Crystal & Symmetry & Method & Result \\
\hline
tetragonal MoNbO4 & P-421m & PBE & cell volume V (Z = 2) 139.7 Å³; volume per atom 11.65 Å³ \\
monoclinic VRuRh4 & P2/m & MACE-MPA-0 (machine-learned potential) & cell volume V (6 atoms) 83.87 Å³ \\
monoclinic W2Ti2Te5Se3 & Pm & rVV10 & cell volume V 307.7 Å³; number of formula units Z 1; volume per atom 25.64 Å³ \\
trigonal SnSi5 & P3m1 & PET-MAD-S 1.6 (machine-learned potential) & cell volume V 134.2 Å³; number of formula units Z 1 \\